Simulation summary

compound  space group  case  theory  remark  result
C$_6$H$_8$N$_8$Se$_8$  No. 12  under 3 GPa pressure  r²SCAN  -  density of states N(E) averaged over approximately E$_F$ ± 0.4 eV 0.129 states/eV per atom
Zn$_4$CdTe$_4$S  No. 44  T = 300 K  r²SCAN+rVV10  -  50% quantile of the κ$_L$-weighted phonon frequency distribution for a 100 nm grain size 45 cm-1; 90% quantile of the κ$_L$-weighted phonon frequency distribution for a 100 nm grain size 94 cm-1
GeSiS4  I-4  S on Ge's site  r²SCAN with HSE06 band edges  -  ZPL energy for hole capture by the -1 charge state 2.21 eV; d$_{FC}$ (hole capture, initial charge state -1) 0.81 eV; average vibrational quantum for hole capture by a center of charge -1 24 meV; lower limit of the Huang-Rhys parameter for hole capture at q = -1 33.3; classical nonradiative hole-trapping barrier (defect charge -1 before capture) 0.61 eV; photoluminescence peak energy for radiative recombination of a valence-band hole with the defect in charge state -1 1.40 eV
CdY$_2$Ge$_2$  No. 127  -  r²SCAN + spin-orbit coupling  The undoped crystal's own electrons and holes change the coefficient by 10 μV/K or more up to 10²¹ per cm³ at 300 K, up to 10²¹ at 600 K and up to 10²¹ at 900 K, and the second set's often at heavier doping and lower temperature too. Those values, of which some even have their sign reversed, hang on the overlap, and on giving electrons and holes the same relaxation time. r2SCAN can close a real gap. HSE06 gives these bands no gap  S (undoped, τ ∝ 1/DOS, 300 K) -2 μV K⁻¹; S (undoped, τ ∝ 1/DOS, 600 K) 0 μV K⁻¹; S (undoped, τ ∝ 1/DOS, 900 K) 3 μV K⁻¹
TiMnCa$_2$O$_6$  No. 14  -  r²SCAN+U, Reuss's bound at 300 K  -  r2SCAN+U Reuss bulk modulus B$_R$ at 300 K 185.4 GPa
non-crystalline Ta–Zr–O (22 at.% Ta, 7.7 at.% Zr and 70.3 at.% O)  -  -  r²SCAN+rVV10  a learned potential made the glass; this method failed its lab check; its conductivities tend to be low  κ$_{AF}$ at 600 K 0.907 W/m·K
lithium metagermanate  No. 36  Sb-on-Ge substitution  r²SCAN with HSE06 band edges  further charges may be stable  FWHM at 300 K of the luminescence from hole capture by a centre of charge -1 0.70 eV
RuWV$_4$  No. 123  -  r²SCAN  -  atomic volume 13.6 Å^3/atom